Computed values

compound & symmetry & theory & remark & Pugh ratio (K/G) & P-wave velocity VP [km/s] & sound velocity vT (shear mode) [km/s] & average speed of sound [km/s] & TD [K] & κL,min [W/mK] \\
\hline
La-Mg-Rh compound LaMg₂Rh & Cmcm, orthorhombic & r²SCAN & metallic, and in good metals electrons carry most of the heat & 2.50 & 3.93 & 2.01 & 2.25 & 235 & 0.54 \\
Y-Rh-In compound Y₆Rh₂In & Immm, orthorhombic & r²SCAN & metallic, and in good metals electrons carry most of the heat & 2.23 & 4.18 & 2.21 & 2.47 & 248 & 0.54 \\
La-Mn-Ni compound LaMnNi₄ & Cmmm, orthorhombic & r²SCAN & metallic, and in good metals electrons carry most of the heat & 2.41 & 4.97 & 2.57 & 2.88 & 349 & 0.93 \\
YAgSeS & Cmm2 & r²SCAN & - & 2.16 & 4.37 & 2.33 & 2.61 & 272 & 0.62 \\